Simulation summary

Formula, Symmetry, Method, Remark, Result
tetragonal La₄CuIn, P4/mmm, BEEF-vdW, -, cell volume 190.7 Å³; number of atoms in the cell 6
MoCoAl2, P4/mmm, MS2, not the ground state; doubtful, cell volume (4 atoms) 53.42 Å³; volume per atom 13.36 Å³
monoclinic Ga₂SeS, P2₁/m, LDA, -, cell volume 178.6 Å³; number of formula units Z 2
PdTaNbS6, Cm, PBE+D3(BJ), -, cell volume (18 atoms) 334.0 Å³
trigonal Ga₂AlP₃, P3m1, r²SCAN+D4, -, cell volume (6 atoms) 120.7 Å³; volume per atom 20.12 Å³
rhombohedral NaMnF₄, R3̄, PBE, -, "cell volume (hexagonal axes, 54 atoms) 796.0 Å³"
Ta4Mo, C2/m, optB86b-vdW, -, cell volume 174.1 Å³; number of atoms in the cell 10
tetragonal vanadyl molybdate (VMoO₅), P4/n, PBEsol, doubtful, cell volume (14 atoms) 190.0 Å³; volume per atom 13.57 Å³
orthorhombic Ba₂FeO₃, Immm, PBEsol, doubtful, cell volume (12 atoms) 198.0 Å³
CsBaN3O6, R3, MACE-MPA-0 (machine-learned potential), -, "cell volume (hexagonal axes, Z = 3) 701.9 Å³"
Sc2HfZr3Zn6, I4mm, HSE06, -, cell volume 443.7 Å³; number of atoms in the cell 24
In5B2P4As3, R3m, GFN1-xTB (tight binding), -, "cell volume (hexagonal axes, Z = 3) 960.4 Å³"
α-HgI2, P42/nmc, r²SCAN+rVV10, -, cell volume (6 atoms) 241.4 Å³
rhombohedral BaMg₂Zn₂Ge₂, R3̄m, r2SCAN, -, "cell volume (hexagonal axes, Z = 3) 457.8 Å³; volume per atom 21.80 Å³"
trigonal Li₂BaO₂, P3̄m1, r2SCAN, -, cell volume (Z = 1) 68.95 Å³
rhombohedral ordered GaP₀.₂₅As₀.₇₅, R3m, PET-OMat-S (machine-learned potential), -, cell volume (hexagonal axes) 553.3 Å³; number of atoms in the cell 24
orthorhombic molybdenum diarsenide (MoAs₂), Cmc2₁, r2SCAN, -, cell volume (Z = 4) 205.0 Å³
hexagonal anhydrous magnesium chloride (MgCl₂), P6₃mc, rev-vdW-DF2, -, cell volume 132.9 Å³; number of formula units Z 2
orthorhombic Au₃In₂, Fddd, SevenNet-l3i5 (machine-learned potential), -, cell volume (Z = 8) 882.5 Å³
triclinic NaAlP₂Se₃S₃, P1, LDA, -, cell volume 214.1 Å³; number of formula units Z 1
antiperovskite potassium auride oxide, -, r2SCAN, -, cell volume (Z = 1) 142.9 Å³; volume per atom 28.59 Å³
monoclinic Fe₇Ni₃, C2/m, SevenNet-l3i5 (machine-learned potential), -, cell volume 233.7 Å³; number of atoms in the cell 20
orthorhombic sodium lithium sulfate (NaLiSO₄), Pnma, r2SCAN, -, cell volume 329.0 Å³; number of formula units Z 4
tetragonal Pb₂SnSiSb₄, I4̄, PBEsol, -, cell volume 438.0 Å³; number of formula units Z 2; volume per atom 27.38 Å³
monoclinic MgZn₂HgSe₂Te₂, Pm, MACE-MPA-0 (machine-learned potential), -, cell volume 235.6 Å³; number of formula units Z 1
monoclinic HfZrTiSeS₅, Cm, rVV10, -, cell volume 403.5 Å³; number of formula units Z 2; volume per atom 22.41 Å³
rhombohedral Ge₇Si₄C₃, R3m, PET-OMat-S (machine-learned potential), -, cell volume (hexagonal axes) 735.2 Å³; number of formula units Z 3
tetragonal TiRuNiAl, P4mm, MACE-MPA-0 (machine-learned potential), -, cell volume (4 atoms) 54.10 Å³
cubic Zn₄S₃O, P4̄3m, SevenNet-l3i5 (machine-learned potential), -, cell volume 143.8 Å³; number of atoms in the cell 8
tetragonal TiAlC₂, P4/mmm, revTPSS, -, cell volume 39.92 Å³; number of formula units Z 1; volume per atom 9.980 Å³
orthorhombic Li₃Co₂TaO₆, Fddd, r²SCAN+U, -, cell volume (96 atoms) 893.8 Å³
trigonal Cu₂ScAlO₄, P3̄m1, rSCAN, -, cell volume 90.47 Å³; number of formula units Z 1